When orthorhombic HfSiO<sub>4</sub> (Cmmm, No. 65) is calculated with WC, the volume of the unit cell (Z = 2) is 122.8 Å³ and the volume per atom is 10.23 Å³.

When Tl2HfF6 (Fm-3m) is calculated with r2SCAN+rVV10, the volume of the conventional unit cell (36 atoms) is 636.5 Å³.

When MgMnTe2 (P-4m2) is calculated with GGA-PBE, the cell volume is 130.6 Å³ and the number of atoms in the cell is 4.

We ran GGA-PBEsol on tetragonal La<sub>2</sub>Pd<sub>4</sub>Sn<sub>3</sub>Si (lanthanum palladium tin silicide) (P-4m2, No. 115) and found that its unit cell volume is 211.5 Å³ and its number of formula units Z is 1.

When trigonal PtTa<sub>4</sub>C<sub>4</sub>Sn (P3m1, No. 156) is calculated with LAK, the unit cell volume is 163.0 Å³ and the number of formula units Z is 1.

We ran GGA-PBEsol on tetragonal V<sub>2</sub>MoAl intermetallic (P4<sub>2</sub>/mmc, No. 131) and found that its cell volume V (8 atoms) is 112.1 Å³.

When monoclinic La<sub>2</sub>AlGaO<sub>6</sub> (lanthanum aluminum gallium oxide) (C2/m, No. 12) is calculated with GGA-PBEsol, the cell volume V is 224.7 Å³ and the number of formula units Z is 2.

When Rh3Zn2Sb (P-3m1) is calculated with OFR2, the unit cell volume is 86.30 Å³ and the number of atoms in the cell is 6.

When tetragonal Ag<sub>4</sub>InSn<sub>2</sub>Sb (silver indium tin antimonide) (I4/mmm, No. 139) is calculated with GGA-PBEsol, the unit-cell volume is 365.2 Å³, the number of atoms in the cell is 16 and the volume per atom is 22.83 Å³.

We ran r2SCAN+U on zircon VGdO<sub>4</sub> and found that its volume of the conventional unit cell is 330.2 Å³, its number of atoms in the cell is 24 and its volume per atom is 13.76 Å³.

We ran r²SCAN on tetragonal CaNiN (calcium nickel nitride) (P4<sub>2</sub>/mmc, No. 131) and found that its unit-cell volume (6 atoms) is 87.54 Å³ and its volume per atom is 14.59 Å³.

When monoclinic Al<sub>2</sub>ScGaN<sub>4</sub> (aluminum scandium gallium nitride) (Cm, No. 8) is calculated with GGA-PBEsol, the volume of the conventional unit cell is 149.3 Å³ and the number of formula units Z is 2.

When TaAl6 (I4/mmm) is calculated with r²SCAN, the unit-cell volume is 226.2 Å³, the number of atoms in the cell is 14 and the volume per atom is 16.15 Å³.

When rhombohedral Zr<sub>3</sub>CN (R3c, No. 161) is calculated with DFT-LDA, the volume of the unit cell (hexagonal axes) is 427.9 Å³ and the number of atoms in the cell is 30.

We ran r²SCAN on tetragonal Co<sub>2</sub>Pt intermetallic (I4/mmm, No. 139) and found that its conventional cell volume (6 atoms) is 76.08 Å³.

When alpha-quartz GeO<sub>2</sub> is calculated with rigid-ion Morse (force field), the unit cell volume (Z = 3) is 149.6 Å³.

When monoclinic KSc<sub>3</sub>In<sub>2</sub>Se<sub>6</sub> (potassium scandium indium selenide) (C2/m, No. 12) is calculated with r2SCAN+rVV10, the unit cell volume is 604.8 Å³ and the number of formula units Z is 2.

We ran PET-OMat-S (machine-learned potential) on trigonal RbMnVBr<sub>6</sub> (rubidium manganese vanadium bromide) (P312, No. 149) and found that its cell volume (Z = 1) is 314.1 Å³.

When tetragonal VO (vanadium oxide) (I-4m2, No. 119) is calculated with GGA-PBEsol, the cell volume V is 44.84 Å³ and the number of atoms in the cell is 4.

We ran r²SCAN on monoclinic ordered Ta<sub>0.25</sub>Nb<sub>0.75</sub>N (C2, No. 5) and found that its unit cell volume is 173.7 Å³, its number of atoms in the cell is 16 and its volume per atom is 10.86 Å³.

When monoclinic RbKFe<sub>2</sub>Cl<sub>6</sub> (rubidium potassium iron chloride) (C2/c, No. 15) is calculated with r2SCAN+U+rVV10, the volume of the unit cell is 1182 Å³ and the number of formula units Z is 4.

When tetragonal TaMo intermetallic (P4/nmm, No. 129) is calculated with r²SCAN, the unit cell volume (4 atoms) is 66.80 Å³.

When monoclinic YSeO<sub>4</sub>F (C2/m, No. 12) is calculated with r²SCAN, the cell volume V (28 atoms) is 412.4 Å³.

When trigonal Li<sub>6</sub>NCl<sub>3</sub> (P-3m1, No. 164) is calculated with GGA-PBEsol, the cell volume is 138.9 Å³, the number of atoms in the cell is 10 and the volume per atom is 13.89 Å³.

When tetragonal SbOCl (P4/nmm, No. 129) is calculated with r2SCAN+D3(BJ), the unit-cell volume (6 atoms) is 105.4 Å³ and the volume per atom is 17.57 Å³.

When Ba2TeSe2 (I4/mmm) is calculated with r²SCAN, the unit cell volume (10 atoms) is 348.9 Å³.

When FeTa2O6 (C2/m) is calculated with HSE, the unit cell volume (Z = 2) is 224.4 Å³ and the volume per atom is 12.47 Å³.

When tetragonal TiIrRh<sub>2</sub> intermetallic (P4/mmm, No. 123) is calculated with PET-MAD-S 1.6 (machine-learned potential), the unit cell volume is 56.35 Å³, the number of atoms in the cell is 4 and the volume per atom is 14.09 Å³.

We ran r²SCAN on triclinic Lu<sub>8</sub>InAl<sub>7</sub>O<sub>24</sub> (lutetium indium aluminum oxide) (P-1, No. 2) and found that its unit-cell volume (40 atoms) is 410.8 Å³ and its volume per atom is 10.27 Å³.

We ran r2SCAN+rVV10 on C4H14N12O2 (P21/c) and found that its volume of the conventional unit cell (Z = 2) is 505.0 Å³.

We ran r2SCAN+rVV10 on monoclinic Tl<sub>2</sub>CuVSe<sub>4</sub> (thallium copper vanadium selenide) (C2/c, No. 15) and found that its unit cell volume is 826.2 Å³ and its number of formula units Z is 4.

We ran PET-OMAD-S (machine-learned potential) on LuHfGe4 (Pm) and found that its cell volume V (6 atoms) is 110.2 Å³.